Computed values

r2SCAN meta-GGA run on Ti4AuZn3 (Pmma, no. 51) finished: states at the Fermi level per eV per atom of its element (Ti 3d) = 0.77, states at the Fermi level per eV per atom of its element (Au 5d) = 0.094, states at the Fermi level per eV per atom of its element (Zn 3d) = 0.014
r2SCAN meta-GGA run on TiTaCo (Fmmm) finished: states at the Fermi level per eV per atom of its element (Ti 3d) = 0.96, states at the Fermi level per eV per atom of its element (Ta 5d) = 0.71, states at the Fermi level per eV per atom of its element (Co 3d) = 0.62
r2SCAN meta-GGA run on Y2Co3Ga5 (Ibam, no. 72) finished: states at the Fermi level per eV per atom of its element (Y 4d) = 0.34, states at the Fermi level per eV per atom of its element (Co 3d) = 0.61, states at the Fermi level per eV per atom of its element (Ga 4s) = 0.013, states at the Fermi level per eV per atom of its element (Ga 4p) = 0.19
r2SCAN meta-GGA run on Mg4In4Sn (I4/mmm, no. 139) finished: states at the Fermi level per eV per atom of its element (In 5s) = 0.14, states at the Fermi level per eV per atom of its element (In 5p) = 0.35, states at the Fermi level per eV per atom of its element (Sn 5s) = 0.061, states at the Fermi level per eV per atom of its element (Sn 5p) = 0.37
r2SCAN meta-GGA run on Mn2Rh5SnB2 (P4/mbm, no. 127) finished: states at the Fermi level per eV per atom of its element (Mn 3d) = 0.071, states at the Fermi level per eV per atom of its element (Rh 4d) = 0.26, states at the Fermi level per eV per atom of its element (Sn 5s) = 0.002, states at the Fermi level per eV per atom of its element (Sn 5p) = 0.11, states at the Fermi level per eV per atom of its element (B 2p) = 0.088
r2SCAN meta-GGA run on CrAl2 (Pnma, no. 62) finished: states at the Fermi level per eV per atom of its element (Cr 3d) = 0.69, states at the Fermi level per eV per atom of its element (Al 3p) = 0.22
r2SCAN meta-GGA run on Au7In2Ge2 (C2/m, no. 12) finished: states at the Fermi level per eV per atom of its element (Au 5d) = 0.080, states at the Fermi level per eV per atom of its element (In 5s) = 0.14, states at the Fermi level per eV per atom of its element (In 5p) = 0.33, states at the Fermi level per eV per atom of its element (Ge 4s) = 0.078, states at the Fermi level per eV per atom of its element (Ge 4p) = 0.38
r2SCAN meta-GGA run on BaY4Al5 (P4/mmm) finished: states at the Fermi level per eV per atom of its element (Ba 5d) = 0.62, states at the Fermi level per eV per atom of its element (Y 4d) = 0.49, states at the Fermi level per eV per atom of its element (Al 3p) = 0.26
r2SCAN meta-GGA run on Ni2Pd3Pt3 (Immm, no. 71) finished: states at the Fermi level per eV per atom of its element (Ni 3d) = 0.88, states at the Fermi level per eV per atom of its element (Pd 4d) = 0.58, states at the Fermi level per eV per atom of its element (Pt 5d) = 0.67
r2SCAN meta-GGA run on Ni9GaB8 (Cmcm) finished: states at the Fermi level per eV per atom of its element (Ni 3d) = 0.63, states at the Fermi level per eV per atom of its element (Ga 4s) = 0.096, states at the Fermi level per eV per atom of its element (Ga 4p) = 0.14, states at the Fermi level per eV per atom of its element (B 2p) = 0.22
r2SCAN meta-GGA run on La2Pt4SnGe3 (P-4m2) finished: states at the Fermi level per eV per atom of its element (La 5d) = 0.84, states at the Fermi level per eV per atom of its element (La 4f) = 0.12, states at the Fermi level per eV per atom of its element (Pt 5d) = 0.39, states at the Fermi level per eV per atom of its element (Sn 5s) = 0.094, states at the Fermi level per eV per atom of its element (Sn 5p) = 0.34, states at the Fermi level per eV per atom of its element (Ge 4s) = 0.077
r2SCAN meta-GGA run on MnNi5Al4 (P4/mmm, no. 123) finished: states at the Fermi level per eV per atom of its element (Mn 3d) = 0.24, states at the Fermi level per eV per atom of its element (Ni 3d) = 0.53, states at the Fermi level per eV per atom of its element (Al 3p) = 0.24
r2SCAN meta-GGA run on Hf4NbIn3 (P4/mmm, no. 123) finished: states at the Fermi level per eV per atom of its element (Hf 5d) = 0.68, states at the Fermi level per eV per atom of its element (Nb 4d) = 0.63, states at the Fermi level per eV per atom of its element (In 5s) = 0.037, states at the Fermi level per eV per atom of its element (In 5p) = 0.20
r2SCAN+rVV10 run on NaPu5Br12 (C2/m, no. 12) finished: states at the Fermi level per eV per atom of its element (Pu 6d) = 0.054, states at the Fermi level per eV per atom of its element (Pu 5f) = 2.22, states at the Fermi level per eV per atom of its element (Br 4p) = 0.027
r2SCAN meta-GGA run on Pd4Pt3Cu (C2/m, no. 12) finished: states at the Fermi level per eV per atom of its element (Pd 4d) = 1.28, states at the Fermi level per eV per atom of its element (Pt 5d) = 1.60, states at the Fermi level per eV per atom of its element (Cu 3d) = 0.39
r2SCAN meta-GGA run on Sc2HfIr5B2 (P4/mbm) finished: states at the Fermi level per eV per atom of its element (Sc 3d) = 0.10, states at the Fermi level per eV per atom of its element (Hf 5d) = 0.13, states at the Fermi level per eV per atom of its element (Ir 5d) = 0.24, states at the Fermi level per eV per atom of its element (B 2p) = 0.068